First-principles data

With r2SCAN, we obtain for CALYO (Pnma) a volume of the conventional unit cell (28 atoms) of 382.8 Å³.
Calculations on TiIr2Al (Fm-3m) with HSE06 yield a unit cell volume of 226.7 Å³ and a number of atoms in the cell of 16.
With HSE06, we obtain for Sr₂IrCu (R3m) a unit cell volume (hexagonal axes, Z = 3) of 378.5 Å³ and a volume per atom of 31.54 Å³.
Calculations on C9H6FeO8 (P-1) with rVV10 yield a conventional cell volume of 550.1 Å³, a number of atoms in the cell of 48 and a volume per atom of 11.46 Å³.
With PBEsol, we obtain for Zn₄CdS₄Te (I4/m) a unit cell volume of 362.9 Å³ and a number of formula units Z of 2.
Calculations on Mo₃Cu (Pm-3n) with r2SCAN yield a volume of the unit cell of 117.2 Å³ and a number of formula units Z of 2.
Calculations on Cs3Ag3As2 (R-3m) with r2SCAN yield a volume of the conventional unit cell (hexagonal axes) of 800.6 Å³, a number of formula units Z of 3 and a volume per atom of 33.36 Å³.
Calculations on Zn₂WO₄ (P4₁22) with r²SCAN+U yield a conventional cell volume of 317.5 Å³ and a number of atoms in the cell of 28.
With r²SCAN+D3(BJ), we obtain for K3AuO2 (Ibam) a volume of the unit cell of 476.6 Å³ and a number of atoms in the cell of 24.
Calculations on NbMoS3Se (P3m1) with r²SCAN+rVV10 yield a unit cell volume of 116.6 Å³ and a number of atoms in the cell of 6.
Calculations on thallium bismuth selenide (R3m) with BEEF-vdW yield a volume of the conventional unit cell (hexagonal axes) of 386.9 Å³ and a number of formula units Z of 3.
With PBEsol, we obtain for Cs₂KRbS₂ (P-4m2) a unit-cell volume (6 atoms) of 236.9 Å³.
Calculations on MoTe₂O₇ (P-1) with r²SCAN+rVV10 yield a volume of the conventional unit cell (20 atoms) of 277.4 Å³.
With PBE+D3(BJ), we obtain for ZrWS3Te (P3m1) a unit cell volume of 122.7 Å³ and a number of atoms in the cell of 6.
Calculations on K₃YSc₂Se₆ (C2/m) with r²SCAN+rVV10 yield a unit cell volume of 639.6 Å³, a number of atoms in the cell of 24 and a volume per atom of 26.65 Å³.
With r2SCAN, we obtain for Mn₃Al (Fm-3m) (remark: not the ground state; doubtful) a volume of the unit cell (16 atoms) of 210.7 Å³.
Calculations on NdPdScTe₃ (P2₁/m) with r²SCAN+rVV10 yield a volume of the unit cell (12 atoms) of 318.0 Å³ and a volume per atom of 26.50 Å³.
With r2SCAN, we obtain for CdIr₂O₆ (P-31m) a volume of the conventional unit cell (9 atoms) of 110.6 Å³.
With PBEsol, we obtain for Pb₂Zn₂STe₃ (Pm) a volume of the unit cell of 232.5 Å³ and a number of formula units Z of 1.
Calculations on hafnium oxide (C2/m) with PET-OMat-S (machine-learned potential) yield a unit cell volume of 351.7 Å³ and a number of atoms in the cell of 24.
With PBE, we obtain for marcasite FeS2 (Pnnm) a unit-cell volume of 82.06 Å³, a number of atoms in the cell of 6 and a volume per atom of 13.68 Å³.
Calculations on ScPuBr₅ (P2₁/m) with r²SCAN+rVV10 yield a unit-cell volume (Z = 2) of 394.8 Å³.
With r2SCAN, we obtain for Mg₄ZnO₅ (I4/m) a cell volume V of 187.6 Å³ and a number of formula units Z of 2.
Calculations on Ti2VBC2 (Cmcm) with r2SCAN yield a volume of the unit cell (24 atoms) of 236.9 Å³.